Pt1 Sn1 Te1 in #29 by DFT (r2SCAN) => mean atomic volume 23.4 Å³ per atom